Within DFT (PBEsol), AlB2P3 (P3m1) (under 12 GPa) is found to have a lowest zone-centre optic mode frequency (negative when imaginary) of 86.68 cm-1.

Sr2AlO3H (I4mm) was studied in DFT (PBEsol), where its lowest zone-centre optic mode frequency (negative when imaginary) equals 130.3 cm-1, its mean high-frequency relative permittivity equals 3.898, its polarization-averaged long-wavelength refractive index equals 1.974 and its birefringence (n_e − n_o) equals 0.028.